DFT results

r2SCAN run on (10-10) Ba3Si6O9N4 surface (space group P3), terminated by O over SiO, from the bulk band edges finished: conduction band minimum below the vacuum level = 1.07 eV
r2SCAN run on BiCuPdS3 (space group P212121), (001) surface, ending in Cu over 2 S, from the bulk band edges finished: conduction band minimum below the vacuum level = 4.57 eV
r2SCAN run on karrooite (magnesium dititanate), (0 0 1) facet, terminated by O over TiO, from the bulk band edges finished: conduction band minimum below the vacuum level = 4.10 eV
HSE06 run on NiAu2Sb6 (space group P-31m), (11-20) surface, 6.8 Å film finished: conduction band minimum below the vacuum level = 4.97 eV